formula, symmetry, system, theory, result
LaCrAsO (100) surface, "P4/nmm, no. 129", "top layer LaCrAsO, then LaCrAsO", DFT (r2SCAN), moment within spheres of topmost atoms (Cr) 3.11 μB
HfCr2, Fd-3m, "(110) surface, ending in half a plane of Cr over HfCr", DFT (r2SCAN), moment within spheres of topmost atoms (Cr) 3.53 μB
sodium iron double molybdate (NaFeMo2O8), "C2/c, no. 15", "(100) face, top layer O, then MoO and O", r2SCAN+U, moment within spheres of topmost atoms (Fe) 3.86 μB
bunsenite (nickel(II) oxide), -, "(210) face, top layer NiO, then NiO", r2SCAN+U, moment within spheres of topmost atoms (Ni) 1.59 μB
CeIr2 (110) surface, "Fd-3m, no. 227", "top layer a half-occupied layer of Ir, then CeIr", DFT (r2SCAN), moment within spheres of topmost atoms (Ce) 0.69 μB
NiMnO2F2 (010) surface, "P2/c, no. 13", "top layer 2 F, then Ni", r2SCAN+U, moment within spheres of topmost atoms (Ni) 1.65 μB; moment within spheres of topmost atoms (Mn) 2.55 μB
fergusonite cerium niobate (110) surface, -, "top layer CeO, then O", r2SCAN+U, moment within spheres of topmost atoms (Ce) 0.93 μB
C6H12CaMnO12 (11-1) surface, "C2/c, no. 15", "top layer H (out of CaCH2O), then O, HO (out of H2O), H (out of H2O), CaCHO (out of CaCH2O) and HO", r2SCAN+U+rVV10, moment within spheres of topmost atoms (Mn) 4.20 μB
Ba5Ir2O10 (110) surface, "C2221, no. 20", "top layer a half-occupied layer of Ba4O2, then O", DFT (r2SCAN), moment within spheres of topmost atoms (Ir) 0.64 μB
double perovskite LiLa2IrO6 (010) surface, -, "top layer O, then O", DFT (r2SCAN), moment within spheres of topmost atoms (Ir) 0.73 μB
2H-cuprous ferrite (10-10) surface, "P63/mmc, no. 194", "top layer CuO2, then 2 Fe", r2SCAN+U, moment within spheres of topmost atoms (Fe) 3.84 μB
MgFe(CO3)2 (1-11) surface, "P-1, no. 2", "top layer 2 O, then MgFeC2O2", r2SCAN+U, moment within spheres of topmost atoms (Fe) 3.43 μB